{"compound": "AlAg₂Pd₂", "space_group": "I4/mmm, #139", "method": "DFT (PBEsol)", "shear modulus G [GPa]": 52, "Young's modulus [GPa]": 140}
{"compound": "Ti2Zn3In3", "space_group": "Pmmm", "method": "r2SCAN meta-GGA", "shear modulus G [GPa]": 60.0, "Young's modulus [GPa]": 150, "Poisson's ratio ν": 0.25, "crystallographic density Dx [g/cm³]": 7.54, "bulk modulus (K) [GPa]": 98.8, "AU": 0.01}
{"compound": "Ta₄HfB₆", "space_group": "Cmmm, #65", "method": "r2SCAN meta-GGA", "shear modulus G [GPa]": 235, "Young's modulus [GPa]": 556, "Poisson's ratio ν": 0.18, "crystallographic density Dx [g/cm³]": 13.5, "bulk modulus (K) [GPa]": 291, "AU": 0.10}
{"compound": "GaZn₂Cr", "space_group": "P4/mmm, #123", "method": "r2SCAN meta-GGA", "shear modulus G [GPa]": 66.8, "Young's modulus [GPa]": 163, "Poisson's ratio ν": 0.22, "crystallographic density Dx [g/cm³]": 7.32, "bulk modulus (K) [GPa]": 96.7, "AU": 0.09}